Simulation summary

Q: What does DFT-r2SCAN give for TiRhPt (P6_3/mmc, hexagonal)?
A: The calculated band gap is 0.0 eV.

Task: estimate the rev-vdW-DF2 result for SnTe (tin(II) telluride) (Cmcm, orthorhombic) (remark: doubtful: it relaxed to a cell whose proportions differ from the given one's by over 8%).
Answer: calculated band gap 0.0 eV
Experimentally, SnTe (phase not stated) has a band gap of 0.3 eV (4.2 K, direct, band order inverted at L).

Q: What does r2SCAN+rVV10 give for C8H5Cl2NO2S4 (P-1)?
A: The formation energy is -0.1 eV per atom.

Task: estimate the DFT-r2SCAN result for YInS2 (R3m, rhombohedral) (remark: signs depend on the cell's orientation).
Answer: second-harmonic coefficient (d22) 22.0 pm/V, second-harmonic coefficient (d33) -17.6 pm/V and second-harmonic coefficient (d31) 9.14 pm/V

Task: estimate the r2SCAN with HSE06 band edges result for the lithium interstitial (Li(i)) in β-gallium(III) oxide (under the most favorable growth conditions for the defect).
Answer: formation energy with Fermi level in mid gap 0.61 eV

Q: What does DFT-r2SCAN give for ZrNF (zirconium nitride fluoride) (P2_1/c, monoclinic) (temp. 600 K)?
A: The lattice thermal conductivity within one 100 nm grain (a) is 2.0 W/(m K), the lattice thermal conductivity within one 100 nm grain (b) is 4.0 W/(m K) and the lattice thermal conductivity within one 100 nm grain (c) is 4.9 W/(m K).

Q: What does DFT-r2SCAN give for a (11-1) slab of LaCO (C2/m, monoclinic) (terminated by O over C)?
A: The filled surface states above valence top is 0.17 eV and the tensile surface stress averaged over directions is 0.8 N/m.

Task: estimate the PBEsol+DMFT result for L12 CoNi3 (Pm-3m, cubic).
Answer: largest lasting moment of a d shell in the paramagnet 1.424 μB, largest instantaneous moment of a d shell 1.799 μB and mass enhancement of the quasiparticles 3.212

Task: estimate the optB88-vdW result for CoAsS (Pmn21) (+1.2% shear strain between [010] and [001]).
Answer: calculated band gap 0.0 eV
As measured, unstrained CoAsS (cobaltite, Pca21) has a band gap of 0.75 eV (298 K).

Task: estimate the DFT-r2SCAN result for a neutral vacancy on the tin sublattice (V(Sn)) in MgSnN2 (magnesium tin nitride) (Pna2_1, orthorhombic) (under tin-rich conditions).
Answer: change of net moment 0.0 μB

Task: estimate the DFT-HSE06 result for NiS2O7 (P-1, triclinic).
Answer: largest spin moment on one atom 1.781 μB

Task: estimate the DFT-r2SCAN result for Hf on Al's site next to Mg on Al's site in wurtzite AlN (P63mc).
Answer: lowest energy found relative to the nearest pair (charge 0, 4.37 Å apart) 0.19 eV